Computed values

Compound & Symmetry & Method & Result \\
\hline
Mn$_6$CoGe & No. 12 & PBEsol & unit cell volume 176.7 Å³; number of formula units Z 2 \\
Ti$_2$PdRhZn$_2$In$_2$ & No. 115 & r2SCAN+rVV10 & unit-cell volume 127.3 Å³; number of atoms in the cell 8 \\
W$_4$FeB$_4$ & No. 38 & r2SCAN & cell volume 372.2 Å³; number of formula units Z 4 \\
Ta$_3$O$_7$I & No. 63 & r2SCAN & conventional cell volume (44 atoms) 702.7 Å³; volume per atom 15.97 Å³ \\
Y$_3$N & No. 194 & r2SCAN & cell volume 192.4 Å³; number of formula units Z 2 \\
rock-salt scandium monoselenide & No. 225 & r2SCAN+D3(BJ) & conventional cell volume (Z = 4) 159.8 Å³; volume per atom 19.97 Å³ \\
CdHg2S3 & C2 & PET-OMAD-S+D3(BJ) (machine-learned potential) & unit cell volume (Z = 2) 255.8 Å³ \\
Ag$_5$PS$_4$Cl$_2$ & No. 38 & PET-MAD-S 1.6 (machine-learned potential) & unit cell volume (24 atoms) 517.5 Å³ \\
Be$_5$CdTe$_6$ & No. 157 & rMS-RPBEl & unit cell volume 296.9 Å³; number of formula units Z 1 \\
PbMoO$_4$ (lead molybdate) & No. 141 & r2SCAN+rVV10 & volume of the conventional unit cell 405.9 Å³; number of atoms in the cell 24 \\
Mg$_2$CdZnSe$_4$ & No. 31 & r2SCAN & unit-cell volume 414.4 Å³; number of formula units Z 2 \\
half-Heusler lithium zinc nitride & - & MACE-MPA-0 (machine-learned potential) & unit cell volume 118.1 Å³; number of formula units Z 4 \\
Ca$_2$Au$_2$Hg$_3$ & No. 65 & r2SCAN & unit cell volume 340.3 Å³; number of atoms in the cell 14; volume per atom 24.31 Å³ \\
La$_2$O$_2$(SO$_4$) (lanthanum oxysulfate) & No. 121 & r2SCAN & unit-cell volume 267.7 Å³; number of atoms in the cell 18; volume per atom 14.87 Å³ \\
Ge3S2Se & Immm & PET-MAD-S 1.6 (machine-learned potential) & cell volume V (Z = 2) 249.2 Å³ \\
OsGa$_2$ & No. 139 & r2SCAN & unit cell volume (Z = 2) 84.42 Å³ \\